PBEsol run on In4MgO8Zn (#216) finished: me* = 0.19 m_e
PBE run on LiO2Rh (#166) finished: me* = 0.68 m_e
GLLB-SC run on CdMgSe2 (#156), at the lattice parameters of MgZnSe2 finished: me* = 0.18 m_e
LAK run on Al3AsSb2 (#156), under uniaxial strain of +1.5% in the [0001] direction finished: me* = 0.13 m_e